tungsten digermanide (Pnma), dilute B_Ge defect
functional: r²SCAN
remark: with a chemical potential of 0.0 eV for the replaced atom
impurity solution energy relative to its pure element: 0.74 eV

WC-type NbN (P-6m2), dilute Se solute
functional: r²SCAN
remark: it replaces N; with a chemical potential of -2.17 eV for the replaced atom
impurity solution energy relative to its pure element: 2.47 eV

TaW intermetallic (Fd-3m), dilute Ga impurity
functional: r²SCAN
remark: it replaces Ta; with a chemical potential of -0.03 eV for the replaced atom
impurity solution energy relative to its pure element: 0.28 eV

Nb5Ge3 (I4/mcm), dilute Sn solute
functional: r²SCAN
remark: it replaces Ge; with a chemical potential of -1.01 eV for the replaced atom
impurity solution energy relative to its pure element: 0.05 eV

titanium diantimonide (I4/mcm), dilute Cu impurity
functional: r²SCAN
remark: it replaces Ti; with a chemical potential of -1.25 eV for the replaced atom
impurity solution energy relative to its pure element: 1.27 eV

V5Si3 (I4/mcm), dilute Cu solute
functional: r²SCAN
remark: it replaces Si; with a chemical potential of -1.19 eV for the replaced atom
impurity solution energy relative to its pure element: 0.49 eV

barium nickel silicide (BaNi2Si) (Pmmn), dilute P impurity
functional: r²SCAN
remark: it replaces Si; with a chemical potential of -1.82 eV for the replaced atom
impurity solution energy relative to its pure element: -2.42 eV

L12 AgPt3, dilute Sn impurity
functional: r²SCAN
remark: it replaces Ag; with a chemical potential of -0.16 eV for the replaced atom
impurity solution energy relative to its pure element: -1.54 eV

CoCu2Al7 intermetallic (P4/mnc), dilute Ru impurity
functional: r²SCAN
remark: it replaces Co; with a chemical potential of -1.28 eV for the replaced atom
impurity solution energy relative to its pure element: -2.16 eV

B1 hafnium nitride, dilute Cu impurity
functional: r²SCAN
remark: it replaces Hf; with a chemical potential of -1.16 eV for the replaced atom
impurity solution energy relative to its pure element: 2.16 eV

Mg2CoIr5B2 (P4/mbm), dilute Ge solute
functional: r²SCAN
remark: it replaces Co; with a chemical potential of -0.34 eV for the replaced atom
impurity solution energy relative to its pure element: -1.52 eV

CrGe (P213), dilute B solute on Ge's site
functional: r²SCAN
remark: with a chemical potential of 0.0 eV for the replaced atom
impurity solution energy relative to its pure element: 1.30 eV

nickel tantalum sulfide (Ni2Ta9S6) (P-62m), dilute Al impurity
functional: r²SCAN
remark: it replaces Ni; with a chemical potential of -0.58 eV for the replaced atom
impurity solution energy relative to its pure element: -0.02 eV

scandium palladium germanide (ScPdGe) (P-62m), dilute As impurity
functional: r²SCAN
remark: it replaces Ge; with a chemical potential of -1.11 eV for the replaced atom
impurity solution energy relative to its pure element: -1.87 eV

MAX-phase CGaTi2, dilute Au impurity
functional: r²SCAN
remark: it replaces Ga; with a chemical potential of -0.89 eV for the replaced atom
impurity solution energy relative to its pure element: -0.16 eV

CaMg2Au (Cmcm), dilute Cu solute
functional: r²SCAN
remark: it replaces Au; with a chemical potential of -1.71 eV for the replaced atom
impurity solution energy relative to its pure element: -0.04 eV

TiW intermetallic (Fd-3m), dilute Y impurity
functional: r²SCAN
remark: it replaces W; with a chemical potential of -0.11 eV for the replaced atom
impurity solution energy relative to its pure element: 2.14 eV

ruthenium iridium oxide (RuIr3O8) (Immm), dilute Fe impurity
functional: r²SCAN
remark: it replaces Ru; with a chemical potential of -1.47 eV for the replaced atom
impurity solution energy relative to its pure element: -1.91 eV

Zr2TaRu5Si2 (P4/mbm), dilute Ga solute
functional: r²SCAN
remark: it replaces Ta; with a chemical potential of -1.09 eV for the replaced atom
impurity solution energy relative to its pure element: -1.35 eV

tetragonal diiron boride, dilute Ga impurity
functional: r²SCAN
remark: it replaces Fe; with a chemical potential of -0.19 eV for the replaced atom
impurity solution energy relative to its pure element: 0.80 eV